First-principles data

When Sb-site Sn in half-Heusler TaRuSb is calculated with r2SCAN with HSE06 band edges, the ε(0/−) − Ev is 0.01 eV and the Ec − ε(0/−) is 1.28 eV.
We ran HSE06 on a Sb vacancy in Ba2ScSbO6 (space group Fm-3m) (remark: further charges may be stable) and found that its ε(2+/−) − Ev is 1.50 eV, its Ec − ε(2+/−) is 3.84 eV, its ε(−/5−) − Ev is 2.15 eV and its Ec − ε(−/5−) is 3.19 eV.
When Cl on Se's site in GeAsSe (space group Pnna) is calculated with DD-RSH-CAM, the ε(+/0) − Ev is 1.67 eV, the Ec − ε(+/0) is 0.89 eV, the ε(0/−) − Ev is 1.72 eV and the Ec − ε(0/−) is 0.84 eV.
When Mg-site Al in BaMgAsF (space group P4/nmm) is calculated with HSE06, the ε(+/0) − Ev is 2.17 eV and the Ec − ε(+/0) is 0.03 eV.
We ran HSE06 on N-site S in amorphous Si2N2O (site-averaged) (remark: this method failed its lab check in oxides; a learned potential made the glass) and found that its ε(+/0) − Ev is 3.07 eV, its Ec − ε(+/0) is 1.61 eV, its ε(0/−) − Ev is 2.37 eV, its Ec − ε(0/−) is 2.32 eV, its ε(+/−) − Ev is 2.72 eV and its Ec − ε(+/−) is 1.97 eV.
When Cu-site Mg in stannite Cu2ZnSnS4 is calculated with HSE06, the ε(+/0) − Ev is 1.14 eV and the Ec − ε(+/0) is 0.02 eV.
We ran HSE06 on a Ca-on-Bi antisite in Ca2AgBiS4 (space group Fmm2) (remark: further charges may be stable) and found that its ε(0/−) − Ev is 0.00 eV and its Ec − ε(0/−) is 1.31 eV.
We ran r2SCAN on a Si–F defect pair (Si_C–F_i) in 4H-SiC and found that its ε(3+/+) − Ev is 0.20 eV and its ε(+/−) − Ev is 1.14 eV.
We ran r2SCAN on a C–S defect pair (C_Ge–S_Ge) in diamond-cubic Ge and found that its ε(+/0) − Ev is 0.10 eV.
When As-site C in skutterudite CoAs3 is calculated with HSE06, the ε(0/−) − Ev is 0.00 eV and the Ec − ε(0/−) is 0.61 eV.
When an Al-on-N antisite in Al3O3N (space group R-3m) is calculated with HSE06, the ε(4+/2+) − Ev is 3.30 eV, the Ec − ε(4+/2+) is 2.55 eV, the ε(2+/+) − Ev is 4.09 eV, the Ec − ε(2+/+) is 1.76 eV, the ε(+/0) − Ev is 4.37 eV and the Ec − ε(+/0) is 1.48 eV.
When W vacancy in WSeS (space group P-3m1) is calculated with HSE06, the ε(0/−) − Ev is 0.46 eV, the Ec − ε(0/−) is 0.93 eV, the ε(−/2−) − Ev is 1.02 eV and the Ec − ε(−/2−) is 0.37 eV.
When a P–Be defect pair (P_N–Be_i) in wurtzite GaN is calculated with r2SCAN (remark: the host may rearrange around P_N–Be_i(0)), the ε(2+/0) − Ev is 2.47 eV.
We ran r2SCAN with HSE06 band edges on an Ag vacancy in AgCuHgGeS4 (space group I-4) and found that its ε(0/−) − Ev is 0.04 eV and its Ec − ε(0/−) is 0.99 eV.
We ran r2SCAN with HSE06 band edges on Ge-site Al in ZnGa2GeN4 (space group I-42m) (remark: further charges may be stable) and found that its ε(0/−) − Ev is 0.37 eV and its Ec − ε(0/−) is 2.62 eV.
We ran DD-RSH-CAM on N-site C in MgGa2GeN4 (space group I-42m) and found that its ε(+/0) − Ev is 0.41 eV, its Ec − ε(+/0) is 3.54 eV, its ε(0/−) − Ev is 2.25 eV and its Ec − ε(0/−) is 1.70 eV.
We ran HSE06 on C on O's site in Ba3ZnON2 (space group P4/mmm) (remark: further charges may be stable) and found that its ε(0/−) − Ev is 0.57 eV and its Ec − ε(0/−) is 0.72 eV.
We ran HSE06 on an O interstitial in Al2Ge2O7 (space group C2/c) and found that its ε(+/0) − Ev is 2.44 eV, its Ec − ε(+/0) is 3.18 eV, its ε(0/2−) − Ev is 2.84 eV and its Ec − ε(0/2−) is 2.78 eV.
We ran HSE06 on Cu-site Er in Rb2Cu2TiS4 (space group P4_2/mcm) (remark: 4f levels left out) and found that its ε(2+/0) − Ev is 1.24 eV and its Ec − ε(2+/0) is 1.40 eV.
When B-site Si in Ba2Ho(BO3)2Cl (space group P2_1/m) (crystallographic site 2e, x/a = 0.62, y/b = 0.25, z/c = 0.27) is calculated with r2SCAN with HSE06 band edges (remark: 4f levels left out), the ε(+/0) − Ev is 4.29 eV, the Ec − ε(+/0) is 1.53 eV, the ε(0/−) − Ev is 4.37 eV and the Ec − ε(0/−) is 1.45 eV.
We ran HSE06 on an Y-on-Zn antisite in Y2ZnSe4 (space group Fd-3m) and found that its ε(+/0) − Ev is 1.04 eV and its Ec − ε(+/0) is 0.01 eV.
We ran r2SCAN with HSE06 band edges on Ge-site P in ordered Ge0.3125Si0.6875 (space group P1) (on the 1a site, fractional coordinates 0.0, 0.87, 0.37) (remark: further charges may be stable) and found that its ε(+/0) − Ev is 1.05 eV and its Ec − ε(+/0) is 0.02 eV.
We ran HSE06 on a Mg vacancy in Mg2GeSe4 (space group Pnma) (4c (0.23, 0.25, 0.5)) (remark: further charges may be stable) and found that its ε(2+/0) − Ev is 0.34 eV, its Ec − ε(2+/0) is 2.08 eV, its ε(0/2−) − Ev is 0.93 eV and its Ec − ε(0/2−) is 1.50 eV.
We ran r2SCAN+rVV10 with HSE06 band edges on a Zn-on-Te antisite in ordered Mg0.5Zn0.5Te (space group P-4m2) and found that its ε(−/2−) − Ev is 2.38 eV and its Ec − ε(−/2−) is 0.17 eV.
When Ga on Hf's site next to W on Hf's site in HfZrO4 (space group Pc) (an ordered alloy) is calculated with HSE06 (remark: some electrons of Ga_Hf–W_Hf(-4) may be the host's own; some electrons of Ga_Hf–W_Hf(-7) may be the host's own; Ga_Hf–W_Hf(-7) may not be converged; the host may rearrange around Ga_Hf–W_Hf(-7); a level of Ga_Hf–W_Hf may be missing), the ε(4−/7−) − Ev is 5.40 eV and the Ec − ε(4−/7−) is 0.19 eV.
We ran r2SCAN+rVV10 with HSE06 band edges on interstitial Sb in SrMg2Sb2 (space group P-3m1) (remark: further charges may be stable) and found that its ε(0/−) − Ev is 0.89 eV and its Ec − ε(0/−) is 0.61 eV.
We ran HSE06 on O vacancy in Na2PdO2 (space group Immm) and found that its ε(0/−) − Ev is 2.36 eV and its Ec − ε(0/−) is 0.75 eV.
We ran HSE06 on an O vacancy in Sr3GeO (space group Pnma) (remark: further charges may be stable) and found that its ε(+/0) − Ev is 0.35 eV and its Ec − ε(+/0) is 0.38 eV.
When Ca vacancy in Ca3VN3 (space group Cmcm) (site 4c at 0 0.11 0.25) is calculated with r2SCAN with HSE06 band edges (remark: further charges may be stable), the ε(−/2−) − Ev is 0.94 eV and the Ec − ε(−/2−) is 0.95 eV.
When O-site N in Sr6Pd5O15 (space group C2) (at (0, 0.32, 0.5) on the 2b Wyckoff position) is calculated with HSE06, the ε(+/0) − Ev is 0.42 eV, the Ec − ε(+/0) is 2.13 eV, the ε(0/−) − Ev is 1.18 eV and the Ec − ε(0/−) is 1.37 eV.
When a S interstitial in ordered Mg0.75Hg0.25S (space group P-43m) is calculated with r2SCAN with HSE06 band edges (remark: further charges may be stable), the ε(2+/0) − Ev is 0.78 eV and the Ec − ε(2+/0) is 2.20 eV.
When a F–O defect pair (F_O–O_i) in alpha-Al2O3 (space group R-3c) is calculated with PBE0 (remark: the host may rearrange around F_O–O_i(+1); F_O–O_i(-1) has rearranged away from the named sites), the ε(+/−) − Ev is 3.04 eV.